Simulation summary

Q: What does DFT (PBE) give for Li2EuCu2Ge2 (R-3m)?
A: The net moment per formula unit is 6.49 μB.

Q: What does r²SCAN+rVV10 give for Ga2V3S6 (P-3)?
A: The net moment per formula unit is 0.00 μB.

Task: estimate the rev-vdW-DF2 result for cubic Laves phase GdIr$_2$.
Answer: total spin moment 7.0 μB per formula unit

Q: What does r2SCAN meta-GGA give for rock-salt InN (Fm$\bar{3}$m)?
A: The magnetic moment per formula unit is 0.00 μB.

Task: estimate the HSE06+D3 result for FeSi2 (Cmce).
Answer: magnetic moment per formula unit 0.00 μB

Q: What does r2SCAN meta-GGA give for zinc-blende CoN?
A: The magnetic moment is 0.00 μB/formula unit.

Q: What does DFT (PBEsol) give for Fe$_3$PtCo$_4$ (P4/mmm)?
A: The total spin moment is 15.26 μB per formula unit.

Task: estimate the DFT (PBEsol) result for Ca$_5$Pd$_3$O$_{12}$ (P$\bar{6}$2m).
Answer: magnetic moment per formula unit 1.62 μB

Q: What does HSE06 hybrid DFT give for CsO3 (P21/c) (remark: the magnetic order is undecided)?
A: The net moment is 0.00 μB/formula unit.

Task: estimate the r2SCAN meta-GGA result for LiMgBO$_3$ (P$\bar{1}$).
Answer: magnetic moment 0.00 μB per formula unit

Task: estimate the r²SCAN+rVV10 result for Sn$_2$SbSe$_2$I$_3$ (Cmcm).
Answer: total magnetic moment 0.00 μB per formula unit

Q: What does DFT-LDA give for VZnGa$_2$ (P4/mmm)?
A: The net moment is 0.29 μB/formula unit.

Task: estimate the HSE06 hybrid DFT result for K$_2$GaCoO$_4$ (Pm).
Answer: total magnetic moment 0.00 μB/formula unit

Q: What does r2SCAN meta-GGA give for BaMg$_3$O$_4$ (P4/nmm)?
A: The magnetic moment is 0.00 μB per formula unit.

Task: estimate the HSE06 hybrid DFT result for PdHf$_3$V$_8$O$_{24}$ (P$\bar{1}$).
Answer: magnetic moment 0.00 μB/formula unit

Task: estimate the r²SCAN+D4 result for GeS$_3$Cl (R32).
Answer: total spin moment per formula unit 0.00 μB

Task: estimate the DFT-LDA result for FeZn$_6$ (Fm$\bar{3}$m) (remark: other calculations of this phase find no net moment).
Answer: net magnetisation per formula unit 0.81 μB

Q: What does r2SCAN meta-GGA give for HfTiV$_2$O$_8$ (Pm) (remark: another spin order may be lower)?
A: The total magnetic moment is 2.00 μB/formula unit.

Task: estimate the r²SCAN+U result for V$_6$B$_{14}$O$_{25}$NI (R3) (remark: the magnetic order is undecided).
Answer: magnetic moment 18.00 μB/formula unit

Task: estimate the r2SCAN meta-GGA result for Sc3GaN4 (P3m1) (remark: the magnetic order is undecided).
Answer: net magnetisation per formula unit 0.04 μB

Q: What does HSE06 hybrid DFT give for CoCrH$_6$ (R$\bar{3}$) (remark: another spin order may be lower)?
A: The net moment is 3.00 μB/formula unit.

Task: estimate the r2SCAN meta-GGA result for Sr$_2$(VO)$_3$(SeO$_3$)$_5$ (Pnma) (remark: in its own antiferromagnetic order).
Answer: magnetic moment 0.00 μB/formula unit

Q: What does DFT (PBEsol) give for Y2MoFe3 (P63/mmc)?
A: The net magnetisation per formula unit is 0.00 μB.

Q: What does MGGAC give for Mn$_2$CoPt (P4/mmm)?
A: The magnetic moment is 9.45 μB/formula unit.

Task: estimate the vdW-DF-cx result for Ba2SrIrO6 (Fm-3m) (remark: other calculations of this phase find no net moment).
Answer: net magnetic moment 2.62 μB/formula unit

Task: estimate the r²SCANh result for La4Ni3O10 (Cmce).
Answer: magnetic moment per formula unit 4.00 μB

Task: estimate the r²SCAN+U+rVV10 result for NiZrSnO$_6$ (P321).
Answer: magnetic moment 0.00 μB per formula unit

Q: What does r2SCAN meta-GGA give for CsLiHfSe2S (Cmcm)?
A: The magnetic moment is 0.00 μB per formula unit.

Task: estimate the DFT (PBE) result for Ba$_2$RuNbO$_6$ (Fm$\bar{3}$m).
Answer: total spin moment 1.0 μB per formula unit

Q: What does r²SCAN+rVV10 give for Na$_2$B$_3$O (Cmcm)?
A: The net moment is 0.00 μB/formula unit.

Task: estimate the vdW-DF2 result for V$_2$ZnPd$_5$ (I4/mmm) (remark: another spin order may be lower).
Answer: net magnetic moment 4.49 μB/formula unit

Q: What does HSE06 hybrid DFT give for NiF$_3$ (R$\bar{3}$)?
A: The total magnetic moment is 1.0 μB/formula unit.